DFT results

LiMgZrAu [F-43m] by GW (G₀W₀@PBEsol) -> calculated band gap 0.6 eV
Ca$_5$Sn$_2$As$_6$ (calcium tin arsenide) [Pbam, orthorhombic] by r2SCAN+rVV10 -> calculated band gap 0.5 eV
InBr$_2$Cl [Cm, monoclinic] by DFT-HSE06 -> calculated band gap 3.9 eV
C$_3$H$_{11}$IN$_2$ [P2$_1$/c, monoclinic] by r2SCAN+rVV10 -> calculated band gap 4.9 eV
C$_{10}$H$_{12}$P$_2$O$_4$ [P-1, triclinic] by r2SCAN+D3(BJ) -> calculated band gap 3.9 eV
Ca2Pd2Sn [C2/c] by DFT-HSE06 -> calculated band gap 0.0 eV
TiMo [Cmme] by DFT-HSE06 -> calculated band gap 0.0 eV
Ag$_4$S$_3$O$_3$ [P1, triclinic], under biaxial strain of -1% in the (100) plane by DFT-HSE06 -> calculated band gap 0.9 eV
Cu$_2$Ta$_4$O$_{11}$ (copper tantalum oxide) [C2/c, monoclinic] by DFT-HSE06 -> calculated band gap 2.5 eV
Mg-In compound MgIn$_8$ [I4/mmm, tetragonal] by N12 -> calculated band gap 0.0 eV
C$_{12}$H$_{14}$CaN$_8$ [P2$_1$/c, monoclinic] by DFT-HSE06 -> calculated band gap 5.2 eV
LiNbO3-type magnesium titanate [R3c, rhombohedral] by optPBE-vdW -> calculated band gap 3.4 eV; vs lab value: MgTiO3 (geikielite, R-3): band gap = 3.7 eV
Zr-Ni compound Zr$_2$Ni$_7$ [C2/m, monoclinic] by DFT (LDA) -> calculated band gap 0.0 eV
B1 gallium nitride by DFT-HSE06 -> calculated band gap 1.9 eV; vs lab value: GaN (wurtzite, P63mc): band gap = 3.42 eV
K$_3$NbO(AsO$_4$)$_2$ [Pnma, orthorhombic] by DFT-r2SCAN -> calculated band gap 3.8 eV
copper(II) metaarsenite [P4$_2$/mbc, tetragonal] by BEEF-vdW -> calculated band gap 1.0 eV